Simulation summary

Task: estimate the r2SCAN with HSE06 band edges result for interstitial Li in Li8PbO6 (space group R-3) (in the growth that favours it most) (remark: further charges may be stable).
Answer: E_form at the VBM (q = +1) -1.25 eV and E_form at the VBM (q = -1) 6.29 eV

Task: estimate the rMS-RPBEl result for In-site Ta in CuAu-type copper indium disulfide (1/8 substitution).
Answer: theoretical largest spacing between adjacent energy levels near the Fermi level 0.459 eV and theoretical HOMO-LUMO gap 0.104 eV
Measurements on undoped CuInS2 (chalcopyrite) find a band gap of 1.5 eV (direct, rounded value).